## Ba2SrBiN (barium strontium bismuth nitride) in P4/mmm
r²SCAN+rVV10 results
energy above the hull (EAH): 62 meV atom⁻¹
cohesive energy: 3.78 eV atom⁻¹
DOS at E_F: 0.03 per eV per atom
bare electronic specific heat coefficient γ: 0.40 mJ/(mol K²)
crystal density: 6.11 g/cm3
formation energy per atom including spin-orbit coupling: -1.021 eV atom⁻¹

## Y-Sc compound Y5Sc4 in I4/mmm
DFT-r2SCAN results
energy above the hull (EAH): 95 meV atom⁻¹
cohesive energy: 3.98 eV atom⁻¹
DOS at E_F: 1.18 per eV per atom
bare electronic specific heat coefficient γ: 24.93 mJ/(mol K²)
crystal density: 3.88 g/cm3